Calculated properties

Ag<sub>2</sub>O<sub>3</sub>(110) (Fdd2)/Ge(111) (Fd-3m) heterojunction
functional: r2SCAN+rVV10 with HSE06 band edges
band offset VBM(film) − VBM(substrate): -1.34 eV
band offset CBM(film) − CBM(substrate): -0.311 eV